PBEsol gives Cd3Mg2Se5 in R3m a conventional cell volume (hexagonal axes) of 820.3 Å³, a number of formula units Z of 3 and a volume per atom of 27.34 Å³.
optB88-vdW gives Ni2AuCu3 in P4/mmm a conventional cell volume (6 atoms) of 75.26 Å³.
r2SCAN predicts that WMoPt2 in Pmm2 has a unit cell volume of 60.75 Å³ and a number of atoms in the cell of 4.
r2SCAN+rVV10 gives MgMoF₈ in #2 a conventional cell volume of 903.7 Å³ and a number of atoms in the cell of 70.
r2SCAN gives Hf2ZrPt in P4/mmm a volume of the unit cell of 80.65 Å³, a number of formula units Z of 1 and a volume per atom of 20.16 Å³.
BEEF-vdW gives HfZrIr₂As₂ in #115 a volume of the unit cell of 116.8 Å³ and a number of formula units Z of 1.
r2SCAN gives NiFe3 in Pmmm a cell volume (4 atoms) of 46.94 Å³.
HISS+SOC predicts that Ru₂PtNiAl₄ in #99 has a unit cell volume (8 atoms) of 103.7 Å³.
PBE predicts that Mg₃ZnO₄ in #221 has a volume of the unit cell of 78.00 Å³ and a number of formula units Z of 1.
PET-OMat-S (machine-learned potential) gives HfCo₃P₂ in #191 a unit-cell volume of 74.10 Å³ and a number of formula units Z of 1.
PBEsol+U predicts that PbCrO₄ (lead(II) chromate) in #62 has a unit cell volume of 361.0 Å³, a number of formula units Z of 4 and a volume per atom of 15.04 Å³.
PET-MAD-S 1.6 (machine-learned potential) predicts that In2LaPt in Cmcm has a unit cell volume (Z = 4) of 377.8 Å³.
optB88-vdW predicts that Ti₂NbSb in #123 has a unit cell volume of 73.77 Å³ and a number of atoms in the cell of 4.
LDA predicts that ZrSn₃S₃Se₅ in #156 has a unit cell volume (Z = 1) of 278.2 Å³.
PBEsol gives MoAs (molybdenum monoarsenide) in #109 a cell volume of 127.3 Å³, a number of atoms in the cell of 8 and a volume per atom of 15.91 Å³.
r2SCAN gives CuInTe2 in Pmn21 a unit cell volume (8 atoms) of 243.8 Å³ and a volume per atom of 30.48 Å³.
MACE-MPA-0 (machine-learned potential) predicts that NbMoCo₂ in #65 has a unit cell volume (8 atoms) of 109.2 Å³.
r2SCAN predicts that CaI₂O₈ in #3 has a unit cell volume of 157.5 Å³ and a number of atoms in the cell of 11.
r2SCAN+D3(BJ) predicts that ordered InP₀.₅As₀.₅ in #160 has a unit-cell volume (hexagonal axes, 24 atoms) of 641.3 Å³.
SevenNet-l3i5+D3(BJ) (machine-learned potential) gives As₂Se₃ (diarsenic triselenide) in #12 a cell volume V of 461.3 Å³ and a number of atoms in the cell of 20.
PBEsol predicts that Zr₄Ga₂BC in #10 has a cell volume V (Z = 1) of 135.0 Å³ and a volume per atom of 16.88 Å³.
r2SCAN+rVV10 predicts that SrCo₂Ga₂ in #70 has a unit cell volume of 716.8 Å³ and a number of formula units Z of 8.
r2SCAN+rVV10 predicts that Ba₂Se₃ in #109 has a conventional cell volume of 633.8 Å³ and a number of atoms in the cell of 20.
PBEsol gives Nb₅Al₃C in #193 a cell volume V of 277.2 Å³ and a number of formula units Z of 2.